Simulation summary

* LaRu2Si2N (I4/mmm): PBEsol+DMFT γ 3.678 mJ/(mol K²)
* Sr2Y2Ge2O (I4/mmm): r²SCAN hull distance 0.0 meV/atom, cohesive energy 4.77 eV per atom, total density of states (TDOS) at EF 0.09 per eV per atom, bare Sommerfeld coefficient 1.40 mJ/(mol K²), density ρ 4.79 g/cm³
* HgAsP (P3m1): r2SCAN+rVV10 50 K vibrational entropy 44.4 J/(mol K), 100 K vibrational entropy 74.7 J/(mol K), 200 K vibrational entropy 114.3 J/(mol K), 298 K vibrational entropy 141.0 J/(mol K), 600 K vibrational entropy 191.1 J/(mol K), 1000 K vibrational entropy 228.9 J/(mol K)
* CsGdCdSe3 (cesium gadolinium cadmium selenide) (Cmcm): r2SCAN+rVV10 molar heat capacity at constant volume at 50 K 75.0 J/(mol K), molar heat capacity at constant volume at 100 K 119.4 J/(mol K), molar heat capacity at constant volume at 200 K 140.4 J/(mol K), molar heat capacity at constant volume at 298 K 145.2 J/(mol K), molar heat capacity at constant volume at 600 K 148.8 J/(mol K), molar heat capacity at constant volume at 1000 K 149.4 J/(mol K)
* Cs4CuSb2Br12 (C2/m): r2SCAN+rVV10 hull distance 0.0 meV/atom, cohesive energy 2.90 eV per atom, total density of states (TDOS) at EF 0.14 per eV per atom, bare Sommerfeld coefficient 6.5 mJ/(mol K²), density ρ 4.64 g/cm³, heat of formation with spin-orbit effects included -1.286 eV per atom
* TaNb2Sb (tantalum niobium antimonide) (P42/mmc): r²SCAN hull distance 1 meV/atom, cohesive energy 6.14 eV per atom, total density of states (TDOS) at EF 0.33 per eV per atom, bare Sommerfeld coefficient 3.08 mJ/(mol K²), density ρ 11.04 g/cm³, heat of formation with spin-orbit effects included -0.296 eV per atom
* YRh2AlGe (P4/nmm): PBEsol+DMFT γ 7.400 mJ/(mol K²)
* TiMnCo2Ir2Ga2 (P-4m2): r²SCAN hull distance 0.0 meV/atom, cohesive energy 5.25 eV per atom, total density of states (TDOS) at EF 0.21 per eV per atom, bare Sommerfeld coefficient 4.08 mJ/(mol K²), density ρ 11.74 g/cm³, heat of formation with spin-orbit effects included -0.576 eV per atom
* Y3ZnN (yttrium zinc nitride) (Pnma): r2SCAN, harmonic, at constant volume r²SCAN-calculated harmonic lattice heat capacity Cv at 298 K 114.0 J/(mol K)
* Ti-In-Bi compound Ti6InBi (Pm-3): PET-OMAD-S (machine-learned potential) lowest optical phonon frequency at Γ (imaginary shown as negative) 75.86 cm^-1, average linear thermal expansion coefficient at 300 K 11.74 ×10⁻⁶ K⁻¹, Grüneisen coefficient at a temperature of 300 K 1.692, CP(T = 300 K) 192.64 J/(mol K), third-law entropy at 298.15 K 270.16 J/(mol K)
* Y-In-Ga compound Y4In3Ga (P4/mmm): r²SCAN hull distance 48 meV/atom, cohesive energy 3.92 eV per atom, total density of states (TDOS) at EF 0.47 per eV per atom, bare Sommerfeld coefficient 8.88 mJ/(mol K²), density ρ 6.27 g/cm³
* Ba2Sr(BO3)2 (R-3m): r²SCAN molar heat capacity at constant volume at 50 K 52 J/(mol K), molar heat capacity at constant volume at 100 K 110 J/(mol K), molar heat capacity at constant volume at 200 K 165 J/(mol K), molar heat capacity at constant volume at 298 K 195 J/(mol K), molar heat capacity at constant volume at 600 K 241 J/(mol K), molar heat capacity at constant volume at 1000 K 261 J/(mol K)
* Ba-Mg-Ag compound BaMg2Ag2 (I4/mmm): r²SCAN hull distance 78 meV/atom, cohesive energy 2.38 eV per atom, total density of states (TDOS) at EF 0.44 per eV per atom, bare Sommerfeld coefficient 5.20 mJ/(mol K²), density ρ 4.86 g/cm³
* Y4GeBiTe2 (P2/m): r2SCAN+rVV10 hull distance 17 meV/atom, cohesive energy 5.04 eV per atom, total density of states (TDOS) at EF 0.26 per eV per atom, bare Sommerfeld coefficient 4.96 mJ/(mol K²), density ρ 6.43 g/cm³, heat of formation with spin-orbit effects included -1.403 eV per atom
* Pd-Pt-Ga compound Pd2Pt5Ga (Pbam): r²SCAN hull distance 12 meV/atom, cohesive energy 5.18 eV per atom, total density of states (TDOS) at EF 1.01 per eV per atom, bare Sommerfeld coefficient 19.12 mJ/(mol K²), density ρ 17.38 g/cm³, heat of formation with spin-orbit effects included -0.239 eV per atom
* Mg-Ni-Sn compound MgNi5Sn (P4/mmm): PBEsol+DMFT γ 29.379 mJ/(mol K²)
* Ba-Ir-Pt-Ag compound Ba8IrPt2Ag (P2/m): r²SCAN hull distance 21 meV/atom, cohesive energy 3.60 eV per atom, total density of states (TDOS) at EF 0.34 per eV per atom, bare Sommerfeld coefficient 9.7 mJ/(mol K²), density ρ 5.54 g/cm³, heat of formation with spin-orbit effects included -0.428 eV per atom
* Ba-Au-Sn compound Ba3Au2Sn2 (C2/m): r²SCAN hull distance 48 meV/atom, cohesive energy 3.57 eV per atom, total density of states (TDOS) at EF 0.56 per eV per atom, bare Sommerfeld coefficient 9.17 mJ/(mol K²), density ρ 7.08 g/cm³, heat of formation with spin-orbit effects included -0.783 eV per atom
* LaGd2Mg3Pd2Au (Amm2): r²SCAN hull distance 5 meV/atom, cohesive energy 3.85 eV per atom, total density of states (TDOS) at EF 0.69 per eV per atom, bare Sommerfeld coefficient 14.67 mJ/(mol K²), density ρ 7.51 g/cm³, heat of formation with spin-orbit effects included -0.670 eV per atom
* Sr-Cu-Au-Ga compound Sr2CuAu3Ga4 (P-4m2): r²SCAN hull distance 17 meV/atom, cohesive energy 3.47 eV per atom, total density of states (TDOS) at EF 0.43 per eV per atom, bare Sommerfeld coefficient 10.1 mJ/(mol K²), density ρ 8.85 g/cm³, heat of formation with spin-orbit effects included -0.580 eV per atom
* barium telluride (BaTe) (P63/mmc): GGA-PBEsol third-law entropy at 298.15 K 100.22 J/(mol K) [experimental value: BaTe (Fm-3m): standard entropy = 99.6 J/(mol K) (298 K)]
* CaLaSb4 (calcium lanthanum antimonide) (Cmmm): r2SCAN+rVV10 hull distance 107 meV/atom, cohesive energy 3.72 eV per atom, total density of states (TDOS) at EF 0.31 per eV per atom, bare Sommerfeld coefficient 4.32 mJ/(mol K²), density ρ 5.64 g/cm³, heat of formation with spin-orbit effects included -0.782 eV per atom
* Ta-V-Pd compound TaVPd (P4/nmm): r²SCAN hull distance 49 meV/atom, cohesive energy 5.82 eV per atom, total density of states (TDOS) at EF 0.87 per eV per atom, bare Sommerfeld coefficient 6.15 mJ/(mol K²), density ρ 12.14 g/cm³, heat of formation with spin-orbit effects included -0.249 eV per atom
* Zr-Co-Cu compound ZrCo4Cu (F-43m): r²SCAN hull distance 57 meV/atom, cohesive energy 4.85 eV per atom, total density of states (TDOS) at EF 1.02 per eV per atom, bare Sommerfeld coefficient 14.46 mJ/(mol K²), density ρ 8.49 g/cm³